Computed values

Q: What does DFT-r2SCAN give for Ca2NiAl4Sn2 (space group I4/mmm)?
A: The absorption of a small sphere in water (400 to 700 nm) is 8.9 μm²/μm³ and the absorption of a small sphere in water (700 to 1350 nm) is 4.3 μm²/μm³.

Q: What does DFT-r2SCAN give for YCu2GaAl (space group P4/nmm)?
A: The wavelength (dip in reflectance) is 530 nm and the reflectance (dip in reflectance) is 40 %.